DFT results

compound & space group & method & E above hull [meV atom⁻¹] & E$_{coh}$ per atom [eV atom⁻¹] & density ρ [g/cc] & ΔE$_{f}$ with SOC [eV atom⁻¹] \\
\hline
C$_{20}$H$_{36}$I$_{2}$N$_{4}$NiO$_{2}$ & P-1 & r2SCAN+rVV10 & 157 & 4.34 & 1.86 & -0.169 \\